{"compound": "LuCrO4", "space_group": "C2/c", "method": "PBEsol", "remark": "doubtful: it relaxed to a cell whose proportions differ from the given one's by over 8%", "unit-cell volume [Å³]": 267.1, "number of formula units Z": 4, "volume per atom [Å³]": 11.13}
{"compound": "Li7Ba2Au", "space_group": "R3m", "method": "r2SCAN", "unit-cell volume (hexagonal axes) [Å³]": 870.3, "number of formula units Z": 3, "volume per atom [Å³]": 29.01}
{"compound": "YAg3Sb2", "space_group": "P-3m1", "method": "SevenNet-0 (machine-learned potential)", "unit-cell volume (6 atoms) [Å³]": 137.4}
{"compound": "Yb2Cu4As3", "space_group": "P-62m", "method": "r2SCAN", "unit-cell volume (Z = 4) [Å³]": 606.6}
{"compound": "Ti2MoPt", "space_group": "P4/mmm", "method": "MACE-MPA-0 (machine-learned potential)", "unit-cell volume [Å³]": 63.03, "number of formula units Z": 1, "volume per atom [Å³]": 15.76}
{"compound": "Ge2AsTe6", "space_group": "C2/c", "method": "r2SCAN+rVV10", "unit-cell volume [Å³]": 1023, "number of formula units Z": 4}
{"compound": "CaZnO2", "space_group": "P3121", "method": "MACE-MPA-0 (machine-learned potential)", "unit-cell volume (Z = 3) [Å³]": 172.9}
{"compound": "Y2SbO2", "space_group": "I4/mmm", "method": "HSE06", "unit-cell volume [Å³]": 195.4, "number of atoms in the cell": 10}
{"compound": "huntite-type LaFe3B4O12", "method": "r2SCAN", "remark": "not the ground state", "unit-cell volume (hexagonal axes, 60 atoms) [Å³]": 615.6}
{"compound": "WRu3", "space_group": "P63/mmc", "method": "SevenNet-l3i5 (machine-learned potential)", "unit-cell volume [Å³]": 115.6, "number of formula units Z": 2}
{"compound": "MoCoZn", "space_group": "F-43m", "method": "r2SCAN", "unit-cell volume [Å³]": 174.5, "number of atoms in the cell": 12}
{"compound": "Mg3SnS4", "space_group": "P4/mmm", "method": "HSE06", "unit-cell volume (8 atoms) [Å³]": 156.9, "volume per atom [Å³]": 19.61}
{"compound": "NbMoSi4C6", "space_group": "Pmm2", "method": "MS1", "unit-cell volume [Å³]": 137.2, "number of atoms in the cell": 12}
{"compound": "double perovskite La2MgRhO6", "method": "r2SCAN", "unit-cell volume [Å³]": 246.0, "number of formula units Z": 2}
{"compound": "Ca2GeCrO5", "space_group": "Cm", "method": "PBE+U", "unit-cell volume [Å³]": 754.9, "number of atoms in the cell": 54}
{"compound": "Sr2NiPtO6", "space_group": "C2/m", "method": "r2SCAN+U", "unit-cell volume (Z = 2) [Å³]": 244.4}